Cu3Au-type Pd3Mn; r2SCAN (remark: the magnetic order is undecided); total magnetic moment per formula unit: 0.00 μ_B
MnHI (P63/mmc); MS2 (remark: another spin order may be lower); total spin moment per formula unit: 5.00 μB
Al2SrO4 (P2_1); HSEsol; net magnetic moment: 0.00 μB per formula unit
Ir2LaB2 (I4/mmm); PBEsol; total spin moment: 0.00 μB/formula unit
SnPbO2F4 (P-1); r2SCAN; magnetic moment per formula unit: 0.00 μB
MoCoSr2O6 (C2/m); r2SCAN+U; net magnetic moment: 0.00 μB/formula unit
In2AuAg2Co (P3m1); MS-PBEl (remark: another spin order may be lower); net moment per formula unit: 1.86 μB
La2SbN (P4/nmm); r2SCAN+rVV10; total magnetic moment: 0.00 μB/formula unit
Ni5Fe2Mo (I4/mmm); PBEsol (remark: doubtful; another spin order may be lower); net moment: 5.59 μB/formula unit
InNiAuMn (P4/nmm); PBEsol (remark: another spin order may be lower); magnetic moment per formula unit: 4.05 μB
Fe4Ge3 (Cmcm); r2SCAN (remark: the magnetic order is undecided); magnetic moment: 0.00 μB/formula unit
BeP2 (I4_1/a); r2SCAN; total spin moment: 0.00 μB/formula unit
PtPdEu2Ge6 (Amm2); PBEsol (remark: another spin order may be lower); total magnetic moment: 13.49 μB per formula unit
MnCe3Tl4Se8 (R-3m); r2SCAN+rVV10; total magnetic moment: 0.00 μB/formula unit
CoMn2Fe6 (R-3); PBEsol (remark: another spin order may be lower); magnetic moment: 16.86 μB/formula unit
MoCuO4-III (P-1); LDA+U (remark: not the ground state); magnetic moment: 1.00 μB per formula unit
AlCd2CuS4 (Cm); HSE06; net moment: 0.00 μB/formula unit
MnCo (R-3m); PBEsol (remark: doubtful); magnetic moment: 0.00 μB/formula unit
weberite Sr2Sb2O7; r2SCAN+U; total magnetization: 0.00 μB per formula unit
ZnBr3Cl (C2/c); r2SCAN+rVV10; net magnetic moment: 0.00 μB per formula unit
MnRhO5Se (P1); r2SCAN+U+rVV10 (remark: the magnetic order is undecided); net magnetic moment: 0.75 μB/formula unit
VLaCa3O6 (C2/c); r2SCAN (remark: another spin order may be lower); net moment: 2.00 μB/formula unit
CdFe5O8 (F-43m); LAK (remark: another spin order may be lower); total spin moment: 13.97 μB per formula unit
Au5Ba8 (C2/m); r2SCAN; total magnetic moment: 0.00 μB per formula unit
MnBr2 (C2/m); LDA; net moment: 0.00 μB/formula unit
Rh3MnSc2 (Cmmm); MS-B86bl; magnetic moment: 4.49 μB/formula unit
Ce2Ir6Zn11 (R-3m); PBE; total spin moment: 0.90 μB/formula unit
Cu4Co5 (I4/mmm); WC (remark: another spin order may be lower); magnetic moment: 8.38 μB per formula unit
AlNiZr (P-62m); r2SCAN+rVV10; total magnetization: 0.00 μB per formula unit
MnCeAsO (P4/nmm); r2SCAN; total magnetic moment per formula unit: 0.00 μ_B
HfPo2Te3 (Cmcm); rev-vdW-DF2; total magnetization: 0.00 μB per formula unit
Be2CoFe3 (Fmm2); r2SCAN; total magnetization: 8.91 μB per formula unit